We ran r2SCAN meta-GGA on YIrO4 (P21/c) and found that its volume of the conventional unit cell (Z = 4) is 290.9 Å³. We ran r2SCAN meta-GGA on hexagonal Pt3LiB (P6/mmm) and found that its volume of the conventional unit cell is 143.3 Å³ and its number of atoms in the cell is 10. We ran PET-OMAD-S (machine-learned potential) on rhombohedral In7N5As2 (R3m) and found that its volume of the conventional unit cell (hexagonal axes, Z = 3) is 777.4 Å³. We ran DFT (PBEsol) on brannerite-type zinc metavanadate and found that its volume of the conventional unit cell is 196.6 Å³ and its number of formula units Z is 2. When NiCu (C2/m) is calculated with DFT (PBEsol), the volume of the conventional unit cell (8 atoms) is 86.11 Å³. When La2O2Se (P-3m1) is calculated with DFT (PBE), the volume of the conventional unit cell is 104.5 Å³ and the number of atoms in the cell is 5. We ran r2SCAN meta-GGA on tetragonal BiHgHf (P4/nmm) and found that its volume of the conventional unit cell (6 atoms) is 151.3 Å³. We ran GFN1-xTB (tight binding) on monoclinic Al3PAs2 (Cc) and found that its volume of the conventional unit cell is 516.0 Å³ and its number of formula units Z is 4. When tetragonal BiSnIn6 (P4/mmm) is calculated with r2SCAN meta-GGA, the volume of the conventional unit cell (8 atoms) is 220.2 Å³. We ran r2SCAN meta-GGA on orthorhombic GaZnScO4 (Imma) and found that its volume of the conventional unit cell is 310.7 Å³ and its number of atoms in the cell is 28. We ran PET-OMAD-S (machine-learned potential) on tetragonal In2AgPt3 (P4/mmm) and found that its volume of the conventional unit cell (6 atoms) is 100.5 Å³ and its volume per atom is 16.75 Å³. When TlHf2C MAX phase is calculated with r2SCAN meta-GGA, the volume of the conventional unit cell (8 atoms) is 141.8 Å³. We ran r2SCAN meta-GGA on cubic Pt4Lu4Li3Si4 (P-43m) and found that its volume of the conventional unit cell is 252.4 Å³ and its number of formula units Z is 1. When orthorhombic PdPu (Pnma) is calculated with rVV10, the volume of the conventional unit cell (8 atoms) is 191.1 Å³. When trigonal Zn3MgTe4 (P3m1) is calculated with DFT-LDA, the volume of the conventional unit cell is 225.8 Å³, the number of formula units Z is 1 and the volume per atom is 28.23 Å³. When hexagonal SnMn4Sb3 (P6_3/mmc) is calculated with r2SCAN meta-GGA, the volume of the conventional unit cell is 342.1 Å³ and the number of atoms in the cell is 16. When tetragonal TiZrBa2O6 (P4mm) is calculated with MACE-MPA-0 (machine-learned potential), the volume of the conventional unit cell (10 atoms) is 143.1 Å³. We ran PET-OMAD-S (machine-learned potential) on monoclinic GeSi2 (C2/m) and found that its volume of the conventional unit cell is 249.7 Å³ and its number of atoms in the cell is 12. We ran rev-vdW-DF2 on W3VSe3Te5 (P3m1) and found that its volume of the conventional unit cell (12 atoms) is 281.8 Å³ and its volume per atom is 23.48 Å³. When hexagonal Sn6Fe6Lu (P6/mmm) is calculated with r2SCAN meta-GGA, the volume of the conventional unit cell is 225.2 Å³ and the number of formula units Z is 1. When tetragonal TaPb2ScO6 (P4/mmm) is calculated with SevenNet-0 (machine-learned potential), the volume of the conventional unit cell (10 atoms) is 138.1 Å³. We ran mBEEF on cubic V2Nb (Fd-3m) and found that its volume of the conventional unit cell is 357.4 Å³, its number of atoms in the cell is 24 and its volume per atom is 14.89 Å³. We ran SCAN+rVV10 on rocksalt cadmium sulfide (Fm-3m) and found that its volume of the conventional unit cell (Z = 4) is 160.9 Å³. When L10 ZnPd (P4/mmm) is calculated with DFT (PBE), the volume of the conventional unit cell (Z = 1) is 28.93 Å³. When O3-potassium chromium disulfide is calculated with r2SCAN+rVV10, the volume of the conventional unit cell (hexagonal axes) is 241.4 Å³ and the number of atoms in the cell is 12. We ran r2SCAN meta-GGA on trigonal Zn7PbO8 (P3m1) and found that its volume of the conventional unit cell is 204.3 Å³, its number of atoms in the cell is 16 and its volume per atom is 12.77 Å³. When orthorhombic Ni2Co3Rh (Amm2) is calculated with MACE-MPA-0 (machine-learned potential), the volume of the conventional unit cell (12 atoms) is 139.1 Å³ and the volume per atom is 11.59 Å³. We ran DFT (PBE) on monoclinic NiCoSi2 (P2_1) and found that its volume of the conventional unit cell (Z = 2) is 88.98 Å³. We ran r2SCAN+U on rhombohedral Tc2MnLiO6 (R3) and found that its volume of the conventional unit cell (hexagonal axes) is 313.2 Å³ and its number of atoms in the cell is 30. When trigonal Nb2SrCa3O9 (P-3m1) is calculated with AM05, the volume of the conventional unit cell (Z = 1) is 228.2 Å³. When trigonal SnAgSb (P3m1) is calculated with r2SCAN+rVV10, the volume of the conventional unit cell is 74.85 Å³ and the number of formula units Z is 1. We ran r2SCAN meta-GGA on Ge (Ia-3) and found that its volume of the conventional unit cell is 337.9 Å³ and its number of atoms in the cell is 16.